Simulation summary

compound; space group; case; theory; remark; result
La2Al2TeSe3; No. 6; -; r2SCAN; -; lowest optical phonon at the zone centre (negative if imaginary) 77.52 cm⁻¹
Ba2Au2BiSb; P-6m2; -; r2SCAN+rVV10; -; "quadrupole coupling size (Bi) 590 MHz; highest NQR line (Bi) 98.3 MHz; field gradient Vzz (Sb) -29.2 ×10²¹ V/m²; field gradient's asymmetry (Sb) 0.00; quadrupole coupling size (Sb) 383 MHz; highest NQR line (Sb) 115 MHz"
ThB12; Fm-3m; -; r2SCAN; -; states at Fermi level with spin-orbit coupling 0.12 per eV per atom
Na3TiCl6; P21/c; -; r2SCAN+U; -; Curie Weiss temperature 0.77 K
Rb2Tl2PoO6; C2/m; -; r2SCAN shifted to the HSE06 gap; -; "onset of direct absorption at 1 per μm 3.00 eV; theoretical onset above band gap 0.40 eV; onset of direct absorption at 10 per μm 3.02 eV; direct absorption at 589 nm 0.00 per μm; efficiency of an ideal solar cell 0.5 μm thick by direct absorption 3.7 %"
Ba3Sr2SnS6; No. 5; -; GAM; -; volume 31.2 Å³ per atom
NbRhSn; F-43m; +1.5% uniaxial strain along [111], other dimensions held; evGW0@r2SCAN; -; theoretical smallest direct gap 1.533 eV
KMgBN2; No. 119; -; EV93; doubtful; hole mass (harmonic mean over directions) 3.085 m_e
Cd4ZnS5; No. 36; -; r2SCAN; -; bulk modulus 63 GPa
Pd8Ga2Al; No. 12; -; r2SCAN; -; "mean Bader charge (Pd) -0.40 e; mean Bader charge (Ga) 0.70 e; mean Bader charge (Al) 1.82 e"
PbFeO(BO3); No. 62; -; r2SCAN+U; -; "highest phonon frequency 1301 cm-1; mean phonon frequency 441 cm-1; Debye temperature of the mean phonon frequency 846 K; widest phonon gap 255 cm-1; zero point energy 82.1 meV/atom; isochoric specific heat at 298 K 0.360 J/(g K)"
ZrNbIr10; No. 12; -; HISS; -; volume 14.5 Å³ per atom
Sr4Cu2Zn3; C2/m; -; r2SCAN; -; "colour CIELAB (L*) 82; colour CIELAB (a*) 2; colour CIELAB (b*) 5; colour CIELAB (C*) 5"
PPbF7; P-1; -; r2SCAN+rVV10; -; mean electron effective mass 1.26 electron masses
Li2PtP; No. 160; -; r2SCAN; -; "reflectance (450 nm) 36 %; reflectance (550 nm) 49 %; reflectance (633 nm) 56 %; reflectance (650 nm) 56 %"
Sr2PbSe3; No. 164; -; MACE-MPA-0 (machine-learned potential); -; formation energy -1.57 eV per atom